First-principles data

Crystal; Symmetry; Theory; Result
La4SnPb3O4; #107; GGA-PBEsol; unit cell volume (24 atoms) 558.9 Å³
Ca3Zr4As3; #63; r2SCAN meta-GGA; unit cell volume (40 atoms) 938.8 Å³
MgLa2FeSe6; #148; GGA-PBEsol; "volume of the conventional unit cell (hexagonal axes) 674.2 Å³; number of atoms in the cell 30"
NaSbTe2; #166; r2SCAN meta-GGA; cell volume V (hexagonal axes, Z = 3) 381.5 Å³
V3MoC4; #123; r2SCAN meta-GGA; "volume of the unit cell 74.53 Å³; number of atoms in the cell 8"
Ta2MoCo; #225; EAM (force field); unit cell volume (16 atoms) 253.2 Å³
HfTiSi2; #65; GGA-PBE; unit-cell volume (8 atoms) 129.6 Å³
W; -; GFN1-xTB (tight binding); "unit-cell volume 34.16 Å³; number of atoms in the cell 2"
BaCu2TiTe3Se; #1; PET-OMat-S (machine-learned potential); "conventional cell volume (Z = 1) 246.4 Å³; volume per atom 30.80 Å³"
Li4ZrTiSi2O10; #99; GGA-PBEsol; "unit cell volume 189.1 Å³; number of formula units Z 1"
ScNi2Sb; #225; SevenNet-0 (machine-learned potential); unit cell volume (Z = 4) 241.8 Å³
Cd4SbAsBr2; I-4; PET-OMat-S (machine-learned potential); "unit cell volume 559.0 Å³; number of formula units Z 2"
Sc4RuRh3; #139; r2SCAN meta-GGA; "cell volume (Z = 2) 263.0 Å³; volume per atom 16.44 Å³"
NiIr; #166; MACE-MPA-0 (machine-learned potential); "conventional cell volume (hexagonal axes) 77.51 Å³; number of atoms in the cell 6"
I-AuBr; -; PET-MAD-S 1.6+D3(BJ) (machine-learned potential); "cell volume V (16 atoms) 445.0 Å³; volume per atom 27.81 Å³"
Yb2SO; P4/mmm; revTPSS; "unit cell volume 72.19 Å³; number of atoms in the cell 4; volume per atom 18.05 Å³"
AgCoTi2F11; #12; PBE+U; cell volume V (30 atoms) 410.7 Å³
ScAlN2; #59; PET-OMAD-S (machine-learned potential); "unit-cell volume 78.29 Å³; number of atoms in the cell 8"
SrB4O7; #31; r²SCANh; "unit cell volume (Z = 2) 199.7 Å³; volume per atom 8.320 Å³"
AgSnGaF6; #143; GGA-PBEsol; unit cell volume (Z = 1) 125.2 Å³
hcp Pd; #194; SevenNet-0 (machine-learned potential); "volume of the conventional unit cell 30.94 Å³; number of atoms in the cell 2"
Be3ZnCd2S4Se2; #1; GGA-PBEsol; "unit cell volume 225.4 Å³; number of formula units Z 1"
ZrNbGa; #139; r2SCAN meta-GGA; volume of the conventional unit cell (12 atoms) 226.8 Å³
Ca5Pb2O8; #71; HSE06 hybrid DFT; unit cell volume (30 atoms) 460.2 Å³
LiBeF3; Pnma; r2SCAN meta-GGA; "unit cell volume 151.2 Å³; number of atoms in the cell 20; volume per atom 7.560 Å³"
Tl2TeCl2Br4; #87; DFT-LDA; cell volume V (18 atoms) 514.9 Å³
K2CaY2S5; R3m; r²SCAN+rVV10; volume of the conventional unit cell (hexagonal axes, 30 atoms) 756.6 Å³
Ta6Rh5Ir; Immm; r2SCAN meta-GGA; "cell volume 375.6 Å³; number of atoms in the cell 24; volume per atom 15.65 Å³"
Pb15NiS32; #5; HSE06 hybrid DFT; cell volume V (96 atoms) 2282 Å³
In3GaSb4; #215; HSEsol; unit cell volume (8 atoms) 259.0 Å³
CoPdZn6; P4/mmm; r2SCAN meta-GGA; "unit cell volume 106.8 Å³; number of atoms in the cell 8"
NbSSe; R3m; vdW-DF-C09; "unit cell volume (hexagonal axes, Z = 3) 179.3 Å³; volume per atom 19.92 Å³"